Computed values

Crystal	Symmetry	Theory	Result
BaPd₄Ga₈	I4/mmm	r2SCAN	free-carrier plasma energy without interband screening 4.27 eV; unscreened plasma energy (minimum over polarisation directions) 3.30 eV; energy of the lowest plasmon mode 13.21 eV; −ε1/ε2 at 633 nm 0.11; fraction of incident sunlight absorbed by an opaque specimen 36 %; visible transmittance T_vis at a film thickness of 10 nm 18 %
Ag₆Au₅Sn	Immm	r2SCAN	free-carrier plasma energy without interband screening 6.94 eV; unscreened plasma energy (minimum over polarisation directions) 6.02 eV; −ε1/ε2 at 633 nm 2.1; fraction of incident sunlight absorbed by an opaque specimen 18 %; visible transmittance T_vis at a film thickness of 10 nm 37 %; bandwidth of hyperbolic dispersion 0.00 eV